Simulation summary

Compound, Symmetry, Method, Result
Li4Cr5F30, P-1, r2SCAN+U+rVV10, unit cell volume (39 atoms) 441.5 Å³
Y2O4, C2/m, r²SCAN, volume of the unit cell (12 atoms) 154.4 Å³
ZnPdBaAs2, I-4m2, r²SCAN, unit cell volume (Z = 2) 223.1 Å³
Hf4C2SO, C2/m, GGA-PBEsol, conventional cell volume 212.1 Å³; number of formula units Z 2
GaSc2YN4, R3m, GGA-PBEsol, cell volume V (hexagonal axes) 275.9 Å³; number of atoms in the cell 24
PbMnCu2S4, I-42m, MACE-MPA-0 (machine-learned potential), volume of the conventional unit cell 335.0 Å³; number of formula units Z 2
cubic FeBaO3, -, HISS, unit cell volume (Z = 1) 60.76 Å³
GaCr, P4/nmm, HSE, conventional cell volume 51.62 Å³; number of atoms in the cell 4; volume per atom 12.90 Å³
Ru4AsP, P4mm, r²SCAN, cell volume 85.11 Å³; number of formula units Z 1
mohite (dicopper tin trisulfide), -, r²SCAN, unit cell volume 479.3 Å³; number of formula units Z 4; volume per atom 19.97 Å³
YMoN3, Ama2, GGA-PBEsol, cell volume V 286.9 Å³; number of formula units Z 4
Ir2In3, P-3m1, r2SCAN+SOC, unit cell volume (5 atoms) 97.25 Å³